With DFT-r2SCAN, we obtain for D019 Ni3Al a total magnetic moment of 0.00 μB per formula unit.
With r2SCAN+rVV10, we obtain for weberite-type Ag2ZnAlF7 a net moment of 0.00 μB/formula unit.
With r2SCAN+U+rVV10, we obtain for RaMnO(BO3) (space group Pnma) (remark: the magnetic order is undecided) a total magnetic moment per formula unit of 4.00 Bohr magnetons.
Calculations on CdTiH3F3 (space group Pmmm) with revPBE yield a total spin moment of 0.38 μB per formula unit.
With DFT-r2SCAN, we obtain for TiPt2Cu (space group I4/mmm) a net magnetic moment of 0.00 μB/formula unit.
Calculations on Cs3TlF4 (space group Pm-3m) with DFT-HSE06 yield a magnetic moment per formula unit of 0.00 μB.
With rVV10, we obtain for TiCl3 (space group C2/c) (remark: other calculations of this phase find no net moment) a total spin moment of 1.0 μB/formula unit.
Calculations on delafossite AuAlO2 (space group R-3m) with DFT-r2SCAN yield a magnetic moment per formula unit of 0.00 μB.
With DFT-r2SCAN, we obtain for SrCaLa2Sb2Te2 (space group I4/mmm) a magnetic moment of 0.00 μB/formula unit.
Calculations on LiAl2SbO6 (space group R3) with DFT-HSE06 yield a net magnetic moment of 0.00 μB per formula unit.
Calculations on CeCu2Si2 (space group I4/mmm) with r2SCAN0 (remark: in its own antiferromagnetic order) yield a magnetic moment per formula unit of 0.00 μB.
With DFT-r2SCAN, we obtain for Ba12CuRu3O28 (space group P1) (remark: the magnetic order is undecided) a total magnetic moment of 3.05 μB per formula unit.
With DFT-PBEsol, we obtain for Co4B3 (space group C2/c) (remark: other calculations of this phase find no net moment) a total spin moment of 0.92 μB/formula unit.
With DFT-PBEsol, we obtain for Rh4Zn3Al (space group Im-3m) a magnetic moment of 0.00 μB/formula unit.
With DFT-r2SCAN, we obtain for KFe8Sc15S32 (space group R-3m) (remark: the magnetic order is undecided) a total magnetic moment per formula unit of 0.00 μB.
With DFT-r2SCAN, we obtain for ErFe2B2 (space group I4/mmm) (remark: 4f moments left out) a total magnetic moment of 3.2 μB per formula unit.
Calculations on beta-Cu2P2O7 (space group C2/m) with DFT-PBEsol (remark: other calculations of this phase find no net moment) yield a net moment of 1.72 μB/formula unit.
With DFT-r2SCAN, we obtain for LaRh2P2 (space group P4/nmm) a net moment per formula unit of 0.00 μB.
Calculations on TlIn2I3 (space group P21/m) with r2SCAN+rVV10 yield a magnetic moment of 0.00 μB/formula unit.
Calculations on Li2PdGe (space group F-43m) with DFT-r2SCAN yield a net moment per formula unit of 0.00 μB.
Calculations on L10 PtCd with DFT-r2SCAN yield a total magnetic moment of 0.00 μB per formula unit.
With DFT-r2SCAN, we obtain for ScCo (space group Pm-3m) a total magnetic moment of 0.00 μB per formula unit.
With DFT-PBE, we obtain for Cs2LiNbS4 (space group Fddd) a total magnetic moment per formula unit of 0.00 μB.
With DFT-r2SCAN, we obtain for MnGa2 (space group P4/mmm) a net magnetic moment of 0.00 μB/formula unit.